Within DFT-r2SCAN, CuAgAl₂ (space group Cmcm, no. 63) is found to have an energy above the hull (EAH) of 91 meV per atom, a cohesive energy of 3.56 eV atom⁻¹, a Fermi-level density of states of 0.27 per eV per atom, an unrenormalized Sommerfeld coefficient γ_0 of 2.56 mJ/(mol K²) and a mass density of 6.29 g cm⁻³.
Within DFT-r2SCAN, Ti4FeN2 (space group Cmcm) is found to have an energy above the hull (EAH) of 58 meV per atom, a cohesive energy of 5.92 eV atom⁻¹, a Fermi-level density of states of 0.45 per eV per atom, an unrenormalized Sommerfeld coefficient γ_0 of 7.35 mJ/(mol K²) and a mass density of 5.60 g cm⁻³.
Within PBEsol+DMFT, NbMo₅Pt₂ (space group P-4m2, no. 115) is found to have a Sommerfeld coefficient of 27.832 mJ/(mol K²).
Within DFT-r2SCAN, Mg₂Pd₃Ga (space group Cmmm, no. 65) is found to have an energy above the hull (EAH) of 6 meV per atom, a cohesive energy of 3.80 eV atom⁻¹, a Fermi-level density of states of 0.38 per eV per atom, an unrenormalized Sommerfeld coefficient γ_0 of 5.34 mJ/(mol K²) and a mass density of 7.94 g cm⁻³.
TiTaWAl (space group P4mm, no. 99) was studied in DFT-r2SCAN, where its energy above the hull (EAH) equals 40 meV per atom, its cohesive energy equals 6.30 eV atom⁻¹, its Fermi-level density of states equals 0.56 per eV per atom, its unrenormalized Sommerfeld coefficient γ_0 equals 5.24 mJ/(mol K²), its mass density equals 11.11 g cm⁻³ and its heat of formation with spin-orbit effects included equals -0.241 eV atom⁻¹.
Within DFT-r2SCAN, CaPt₃Si₂ (space group C2/m, no. 12) is found to have an energy above the hull (EAH) of 36 meV per atom, a cohesive energy of 5.70 eV atom⁻¹, a Fermi-level density of states of 0.28 per eV per atom, an unrenormalized Sommerfeld coefficient γ_0 of 4.02 mJ/(mol K²), a mass density of 10.85 g cm⁻³ and a heat of formation with spin-orbit effects included of -0.925 eV atom⁻¹.
Within DFT (LDA), hcp Ca (space group P63/mmc) is found to have an entropy (298.15 K) of 41.99 J/(mol K). Experiment gives Ca (fcc, Fm-3m) a standard entropy of 9.95 cal/(mol K).
TbGa₃ (space group P6₃/mmc, no. 194) was studied in DFT-r2SCAN, where its energy above the hull (EAH) equals 0.0 meV per atom, its Fermi-level density of states equals 0.25 per eV per atom, its unrenormalized Sommerfeld coefficient γ_0 equals 2.32 mJ/(mol K²) and its mass density equals 7.98 g cm⁻³.
NiSnIn (space group Imma, no. 74) was studied in PBEsol+DMFT, where its Sommerfeld coefficient equals 3.720 mJ/(mol K²).
Ag₂GeS₃ (space group Cmc2₁, no. 36) was studied in DFT-r2SCAN, where its vibrational entropy S_vib at T = 50 K equals 48.6 J/(mol K), its vibrational entropy S_vib at T = 100 K equals 99.0 J/(mol K), its vibrational entropy S_vib at T = 200 K equals 175.2 J/(mol K), its vibrational entropy S_vib at T = 298 K equals 228.0 J/(mol K), its vibrational entropy S_vib at T = 600 K equals 328.2 J/(mol K) and its vibrational entropy S_vib at T = 1000 K equals 403.8 J/(mol K). When it is measured, the standard entropy is 239.1 J/(mol K) (298 K, EMF).
FrPtSb (space group P2₁/c, no. 14) was studied in r2SCAN+rVV10, where its energy above the hull (EAH) equals 0.0 meV per atom, its Fermi-level density of states equals 0.25 per eV per atom, its unrenormalized Sommerfeld coefficient γ_0 equals 1.80 mJ/(mol K²), its mass density equals 8.56 g cm⁻³ and its heat of formation with spin-orbit effects included equals -0.503 eV atom⁻¹.
Tl₂HgCd₃Te₅ (space group Cm, no. 8) was studied in r2SCAN+rVV10, quasi-harmonic to first order, at constant pressure, with the electrons' part, if any, where its heat capacity at constant pressure at 300 K (r2SCAN) equals 272 J/(mol K).
Within DFT-r2SCAN, Fe3Al5 (space group P4/mmm) is found to have an energy above the hull (EAH) of 33 meV per atom, a cohesive energy of 4.21 eV atom⁻¹, a Fermi-level density of states of 0.31 per eV per atom, an unrenormalized Sommerfeld coefficient γ_0 of 5.92 mJ/(mol K²) and a mass density of 5.03 g cm⁻³.
Within r2SCAN, harmonic, at constant volume, ThB2O5 (space group C2/c) is found to have a r2SCAN harmonic phonon heat capacity at 298 K of 124.8 J/(mol K).
Within PET-OMAD-S (machine-learned potential), wurtzite beryllium telluride (BeTe) is found to have an α_V/3 (300 K) of 6.882 ppm/K, a macroscopic Grüneisen parameter at 300 K of 0.790, an isobaric heat capacity at 300 K of 41.32 J/(mol K) and an entropy (298.15 K) of 52.80 J/(mol K). As measured, BeTe (zinc blende, F-43m) has a linear thermal expansion coefficient of 7.66 10⁻⁶/K (300 K).
MnIr₃ (space group P6₃/mmc, no. 194) was studied in PBEsol+DMFT (remark: not the ground state), where its Sommerfeld coefficient equals 22.028 mJ/(mol K²).